Simulation summary

Calculations on monoclinic Rb₂BiSbO₄ (space group C2, No. 5) with r2SCAN meta-GGA yield a lowest Γ-point phonon frequency excluding acoustic modes (imaginary reported as negative) of 56.71 cm^-1, an ε_∞ (isotropic average) of 3.577 and a long-wavelength refractive index n_∞ averaged over polarisation directions of 1.891.
Calculations on LaSi2TaO8 (space group I-4m2) with r2SCAN meta-GGA yield a lowest Γ-point phonon frequency excluding acoustic modes (imaginary reported as negative) of 95.70 cm^-1.
Calculations on monoclinic BiSbTe₂Br₂ (space group Pm, No. 6) (on the lattice of BiSbTe2I2) with rVV10 yield a lowest Γ-point phonon frequency excluding acoustic modes (imaginary reported as negative) of 41.13 cm^-1.
Calculations on montroydite (mercuric oxide) (+1% biaxial strain in the (001) plane) with rVV10 yield a lowest Γ-point phonon frequency excluding acoustic modes (imaginary reported as negative) of 36.58 cm^-1.
Calculations on hexagonal SrCaNCl (space group P6₃mc, No. 186) with r2SCAN+D4 yield a lowest Γ-point phonon frequency excluding acoustic modes (imaginary reported as negative) of 51.99 cm^-1, an ε_∞ (isotropic average) of 4.302, a long-wavelength refractive index n_∞ averaged over polarisation directions of 2.074 and an optical anisotropy Δn (n_e − n_o) of -0.092.
Calculations on trigonal GaAl₃As₃Sb (space group P3m1, No. 156) with optB88-vdW yield a lowest Γ-point phonon frequency excluding acoustic modes (imaginary reported as negative) of 50.70 cm^-1.
With r2SCAN meta-GGA, we obtain for monoclinic BeZn₄Se₂Te₃ (space group Cm, No. 8) (at 2 GPa) a lowest Γ-point phonon frequency excluding acoustic modes (imaginary reported as negative) of 47.70 cm^-1, an ε_∞ (isotropic average) of 7.167 and a long-wavelength refractive index n_∞ averaged over polarisation directions of 2.677.
Calculations on Ga4Al4P3As5 (space group Cm) (on the lattice of In4Al4P3As5) with MACE-MPA-0 (machine-learned potential) yield a lowest Γ-point phonon frequency excluding acoustic modes (imaginary reported as negative) of 58.66 cm^-1.
With SevenNet-0 (machine-learned potential), we obtain for tetragonal Ta₂CrFe (space group P4/mmm, No. 123) a lowest Γ-point phonon frequency excluding acoustic modes (imaginary reported as negative) of 83.99 cm^-1.
Calculations on trigonal ordered Zr₀.₂Ti₀.₈Se₂ (space group P-3m1, No. 164) with rVV10 yield a lowest Γ-point phonon frequency excluding acoustic modes (imaginary reported as negative) of 16.24 cm^-1.
With DFT (PBEsol), we obtain for tetragonal NaCl₂F (space group P4/mmm, No. 123) a lowest Γ-point phonon frequency excluding acoustic modes (imaginary reported as negative) of 64.61 cm^-1, an ε_∞ (isotropic average) of 3.096, a long-wavelength refractive index n_∞ averaged over polarisation directions of 1.760 and an optical anisotropy Δn (n_e − n_o) of 0.717.
With DFT (PBEsol), we obtain for tetragonal EuAgSF (space group P4/nmm, No. 129) a lowest Γ-point phonon frequency excluding acoustic modes (imaginary reported as negative) of 44.22 cm^-1.
With DFT (PBEsol), we obtain for orthorhombic lanthanum yttrium oxide (-1.2% biaxial strain in the (001) plane) a lowest Γ-point phonon frequency excluding acoustic modes (imaginary reported as negative) of 51.53 cm^-1, an ε_∞ (isotropic average) of 4.671 and a long-wavelength refractive index n_∞ averaged over polarisation directions of 2.161.
With MACE-MPA-0 (machine-learned potential), we obtain for Zn3GaAlSe6 (space group R3m) a lowest Γ-point phonon frequency excluding acoustic modes (imaginary reported as negative) of 15.74 cm^-1.
Calculations on monoclinic iodine monobromide (space group P2₁/c, No. 14) (on the lattice of ICl) with r2SCAN+D3(BJ) yield a lowest Γ-point phonon frequency excluding acoustic modes (imaginary reported as negative) of 16.55 cm^-1.
Calculations on tetragonal CdSnS₂ (space group P4/mmm, No. 123) with HSE06 hybrid DFT yield a lowest Γ-point phonon frequency excluding acoustic modes (imaginary reported as negative) of -32.22 cm^-1.
With r2SCAN meta-GGA, we obtain for monoclinic Rb₂NaInI₄ (space group P2/m, No. 10) (-1.5% biaxial strain in the (100) plane) a lowest Γ-point phonon frequency excluding acoustic modes (imaginary reported as negative) of 24.69 cm^-1, an ε_∞ (isotropic average) of 3.431 and a long-wavelength refractive index n_∞ averaged over polarisation directions of 1.852.
Calculations on tetragonal BaCrNiAs₂ (space group I-4m2, No. 119) (at 8 GPa) with DFT (PBEsol) yield a lowest Γ-point phonon frequency excluding acoustic modes (imaginary reported as negative) of 114.1 cm^-1.
With vdW-DF3-opt1, we obtain for hexagonal YFI₂ (space group P6₃/mmc, No. 194) a lowest Γ-point phonon frequency excluding acoustic modes (imaginary reported as negative) of 17.12 cm^-1.
Calculations on LuTaS4 (space group C2/c) with PET-MAD-S 1.6 (machine-learned potential) yield a lowest Γ-point phonon frequency excluding acoustic modes (imaginary reported as negative) of 69.16 cm^-1.
With DFT-LDA, we obtain for tetragonal YZn₂Al₂ (space group I4/mmm, No. 139) a lowest Γ-point phonon frequency excluding acoustic modes (imaginary reported as negative) of 102.8 cm^-1.
With rigid-ion Morse (force field), we obtain for orthorhombic zinc germanate (space group Imma, No. 74) a lowest Γ-point phonon frequency excluding acoustic modes (imaginary reported as negative) of 129.3 cm^-1.
Calculations on trigonal TlMgRhI₆ (space group P312, No. 149) with PET-MAD-S 1.6 (machine-learned potential) yield a lowest Γ-point phonon frequency excluding acoustic modes (imaginary reported as negative) of 21.75 cm^-1.
With DFT (PBEsol), we obtain for orthorhombic YPb₂ (space group Cmcm, No. 63) (-0.75% biaxial strain in the (100) plane) a lowest Γ-point phonon frequency excluding acoustic modes (imaginary reported as negative) of 38.14 cm^-1.
Calculations on Zr5AlC2 (space group P-6m2) with PET-OMAD-S (machine-learned potential) yield a lowest Γ-point phonon frequency excluding acoustic modes (imaginary reported as negative) of 51.04 cm^-1.
With DFT (PBEsol), we obtain for cubic K₂NaUBr₆ (space group Fm-3m, No. 225) a lowest Γ-point phonon frequency excluding acoustic modes (imaginary reported as negative) of -47.22 cm^-1.
Calculations on monoclinic GaAlB₂P₄ (space group Pm, No. 6) with DFT (PBEsol) yield a lowest Γ-point phonon frequency excluding acoustic modes (imaginary reported as negative) of 78.12 cm^-1.
With MACE-MPA-0 (machine-learned potential), we obtain for trigonal Sc₃MoSn₂N₂ (space group P3m1, No. 156) a lowest Γ-point phonon frequency excluding acoustic modes (imaginary reported as negative) of 57.53 cm^-1.
Calculations on tetragonal CaAu₂Ge₂ (space group I4/mmm, No. 139) with PET-OMat-S (machine-learned potential) yield a lowest Γ-point phonon frequency excluding acoustic modes (imaginary reported as negative) of 11.58 cm^-1.
With PET-OMat-S (machine-learned potential), we obtain for LiSrAs (space group P-6m2) a lowest Γ-point phonon frequency excluding acoustic modes (imaginary reported as negative) of 83.46 cm^-1.
With DFT (PBEsol), we obtain for BaZnOSe (space group Cmcm) a lowest Γ-point phonon frequency excluding acoustic modes (imaginary reported as negative) of 56.76 cm^-1, an ε_∞ (isotropic average) of 5.931, an isotropic average of the lattice thermal conductivity tensor at room temperature of 1.922 W m-1 K-1, an isotropic average of the lattice thermal conductivity tensor at room temperature in the absence of isotopic disorder of 1.933 W m-1 K-1 and a long-wavelength refractive index n_∞ averaged over polarisation directions of 2.435.
With r2SCAN meta-GGA, we obtain for stannite copper cadmium tin selenide (-2.4% biaxial strain in the (100) plane) a lowest Γ-point phonon frequency excluding acoustic modes (imaginary reported as negative) of 42.41 cm^-1.